[LDA (VWN)] GaSb-I, Cd(Ga), 25% Cd doping (remark: doubtful): net spin magnetization integrated over the cell = 0.000 μ_B, max. atomic spin moment m_s = 0.000 μ_B
[PBE+D3(BJ)] BiSb3Te6 in Cm, 2D sheet, number of layers: 2: cleavage energy E_cl = 0.5 J m⁻²
[r2SCAN] CaZn2As2 in P-3m1: crystallographic density D_x = 5.12 g/cm3, signed distance to the hull of all other phases (positive above) = -95 meV atom⁻¹, E_coh per atom = 2.96 eV per atom [experiment: density = 5.06 g/cm³ (CaAl2Si2 type, X-ray density, X-ray diffraction)]
[RPBE] Rh2HfSn (110) in Fm-3m: carbon adsorption energy calculated with the RPBE functional = 2.14 eV
[r²SCAN+U] Na2VBr2Cl2 in Cmmm: spin polarisation of the current along its most favourable direction = 0.0 %, maximal altermagnetic spin-splitting energy = 0.00 eV, average altermagnetic (AM) splitting of opposite-spin bands = 0.000 eV
[WC] ZnO in F-43m, at 15 GPa: conduction-band effective mass = 0.14 m0 [experiment: ZnO (wurtzite, P63mc) at ambient pressure: electron mass = 0.27 m_e]
[BEEF-vdW] beta1-NiZn: crystallographic density D_x = 8.35 g/cm3, N(E_F) = 0.30 per eV per atom
[PBEsol] HfNiGe in F-43m, -1.2% equibiaxial strain in (001): mean atomic volume = 16 Å³/atom
[HSE06] pyrite-type RuSe2: calculated E_g^dir = 1.218 eV
[r2SCAN] Ba2Cu3O4Cl2 in I4/mmm: crystallographic density D_x = 4.66 g/cm3, E_coh per atom = 4.48 eV per atom
[r2SCAN] YMgGaSi2 in P3m1: magnetic moment per atom = 0.0 μ_B/atom
[r²SCAN+U] Ni3MnO4 in Pm-3m: crystallographic density D_x = 6.37 g/cm3, signed distance to the hull of all other phases (positive above) = 41 meV atom⁻¹
[PBEsol+DMFT at 600 K] V2OCl6 in C2/m, double counting: following, kelvin: 600: proportion of states on the magnetic ions at that gap's poorer edge = 81 %
[PBE+D3(BJ)] GaAlN2 in R3m, +1% uniaxial strain along [1-100]: calculated E_g = 2.6 eV
[r²SCAN+rVV10] LaRh2Be2 in I4/mmm: crystallographic density D_x = 7.68 g/cm3, signed distance to the hull of all other phases (positive above) = 133 meV atom⁻¹, E_coh per atom = 5.25 eV per atom, N(E_F) = 0.36 per eV per atom
[B3LYP] KTcSe4 in I41/a (remark: doubtful): calculated E_g = 0.9 eV
[r²SCAN+rVV10] Rb2ZnCl4 in Pnma: magnetic moment per atom = 0.0 μ_B/atom
[r2SCAN] Ra2IBrF2 in P4/nmm: fractional contribution of intermode tunnelling to κ_ph at T = 300 K from the phonon Boltzmann equation in r2SCAN = 8 %, max/min LTC anisotropy at 300 K (DFT-r2SCAN + BTE) = 2.21, lowest principal lattice thermal conductivity at 300 K from the phonon Boltzmann equation with r2SCAN force constants = 0.71 W/m·K, mean relative phonon linewidth at 300 K (BTE, r2SCAN) = 2.8 %, largest eigenvalue of κ_lat (r2SCAN, phonon BTE, T = 300 K) = 1.56 W/m·K, MFP below which phonons contribute 50% of κ_lat at 300 K (r²SCAN, BTE) = 10.1 nm
[r²SCAN+U] Li6Ni13Si6O32 in C2/m (remark: the magnetic order is undecided): largest atom-resolved magnetic moment = 1.65 μ_B, μ_0M = 0.41 T, absolute value of the spin polarization at E_F = 100 %
[r²SCAN+U] Ba2ScUO6 in Fm-3m (remark: the magnetic order is undecided): largest atom-resolved magnetic moment = 0.89 μ_B, μ_0M = 0.00 T, energy of the lowest non-ferromagnetic order relative to the ferromagnetic state = 0.0 meV per magnetic atom
[HSE06] Rb3AsSe4 in I-43m: calculated E_g = 2.3 eV
[BLYP] ZnPt in P-6m2: DOS within ~0.2 eV of E_F = 0.441 states/eV per atom, ⟨v_F⟩ = 7.719 10⁵ m/s, orientationally averaged unscreened plasma frequency = 7.000 eV, intraband plasma frequency ω_p (E ∥ ab) = 6.324 eV, intraband plasma frequency ω_p (E ∥ c) = 8.187 eV, orientationally averaged ρλ figure of merit = 8.911 10⁻¹⁶ Ω m²
[PBE] V3Ir5 in Cmmm: largest atom-resolved magnetic moment = 0.27 μ_B, μ_0M = 0.00 T, absolute value of the spin polarization at E_F = 0.0 %, energy of the lowest non-ferromagnetic order relative to the ferromagnetic state = -1 meV per magnetic atom
[PBE+D3(BJ)] Ga2TeSe in Cm, 2D sheet, number of layers: 3: cleavage energy E_cl = 0.3 J m⁻²
[r²SCAN+U] CsVF3 in R-3m: heat of formation = -3.0 eV per atom
[PET-OMAD-S (machine-learned potential)] Cd2ZnSe3 in I-4m2: G_Hill = 18.72 GPa, E_Hill = 50.40 GPa, single-crystal elastic constant C11 = 84.07 GPa, single-crystal elastic constant C12 = 30.90 GPa, single-crystal elastic constant C13 = 47.57 GPa, single-crystal elastic constant C33 = 71.38 GPa
[r2SCAN] Co3Ni2Be4B in P4/mmm: heat of formation = -0.3 eV per atom
[PBEsol] Ti3Ru2Os in P-3m1: heat of formation = -0.7 eV per atom
[MACE-MPA-0 (machine-learned potential)] L11 PtCu in R-3m, pressure: 6 GPa: mean atomic volume = 14 Å³/atom
[PBEsol] EuGe2-type SrGe2: calculated E_g = 0.0 eV
[PBE] KBaPdH3 in P63/mmc: heat of formation = -0.4 eV per atom
[r2SCAN] Hg3TeO6 in Ia-3: magnetic moment per atom = 0.0 μ_B/atom